compound & space group & functional & result \\
\hline
BiMgCo3O8 & R-3m & r²SCAN+U & C$_{V}$ at 50 K 21 J/(mol K); C$_{V}$ at 100 K 61 J/(mol K); C$_{V}$ at 200 K 161 J/(mol K); C$_{V}$ at 298 K 226 J/(mol K); C$_{V}$ at 600 K 294 J/(mol K); C$_{V}$ at 1000 K 313 J/(mol K) \\
Bi$_{2}$Sn$_{3}$ & Immm, no. 71 & r²SCAN+rVV10 & ΔE$_{hull}$ 144 meV/atom; cohesive energy E$_{c}$ 2.95 eV atom⁻¹; total density of states (TDOS) at E$_{F}$ 0.49 per eV per atom; γ$_{band}$ 5.85 mJ/(mol K²); volumetric mass density 8.72 g/cm^3; ΔE$_{f}$ with SOC 0.145 eV atom⁻¹ \\